Simulation summary

C6H2F4 (P21/c); r2SCAN+D4; magnetic moment per formula unit 0.00 μB
CuVSiO4 (Cmcm); PBE+U; magnetic moment per formula unit 0.00 μB
Mn5Al6 (Immm); HSE06; magnetic moment per formula unit 18.26 μB
NaZrS2 (R-3m); r2SCAN+rVV10; magnetic moment per formula unit 0.00 μB